Computed values

r²SCAN predicts that KPt5Ge2 in Immm, no. 71 has an imaginary part of the interband dielectric function at 0.5 eV of 31, an imaginary part of the interband dielectric function at 0.75 eV of 36, an imaginary part of the interband dielectric function at 1 eV of 28, an imaginary part of the interband dielectric function at 1.25 eV of 27, an imaginary part of the interband dielectric function at 1.5 eV of 27 and an imaginary part of the interband dielectric function at 2 eV of 21. r²SCAN predicts that InSn5 in Cmmm, no. 65 has an imaginary part of the interband dielectric function at 3 eV of 7.1 and an imaginary part of the interband dielectric function at 5 eV of 1.3. r²SCAN predicts that Ca3Pd2Pt7 in R-3m, no. 166 has an imaginary part of the interband dielectric function at 3 eV of 9.5 and an imaginary part of the interband dielectric function at 5 eV of 4.9. r²SCAN predicts that Y2CuGa3 in P3m1, no. 156 has an imaginary part of the interband dielectric function at 3 eV of 12 and an imaginary part of the interband dielectric function at 5 eV of 9.8. r²SCAN predicts that Hf3Sn in Pm-3m, no. 221 has an imaginary part of the interband dielectric function at 3 eV of 14 and an imaginary part of the interband dielectric function at 5 eV of 8.5. r²SCAN predicts that ordered Ta1.5Nb0.5Ru in Cmmm, no. 65 has an imaginary part of the interband dielectric function at 0.5 eV of 64, an imaginary part of the interband dielectric function at 0.75 eV of 51, an imaginary part of the interband dielectric function at 1 eV of 42, an imaginary part of the interband dielectric function at 1.25 eV of 41, an imaginary part of the interband dielectric function at 1.5 eV of 39 and an imaginary part of the interband dielectric function at 2 eV of 39. r2SCAN+rVV10 predicts that CuTe2Se2 in C2/c, no. 15 has an imaginary part of the interband dielectric function at 3 eV of 16 and an imaginary part of the interband dielectric function at 5 eV of 5.5. r²SCAN gives Ni2RuIr2 in Immm, no. 71 an imaginary part of the interband dielectric function at 0.5 eV of 169, an imaginary part of the interband dielectric function at 0.75 eV of 104, an imaginary part of the interband dielectric function at 1 eV of 81, an imaginary part of the interband dielectric function at 1.25 eV of 73, an imaginary part of the interband dielectric function at 1.5 eV of 62 and an imaginary part of the interband dielectric function at 2 eV of 37.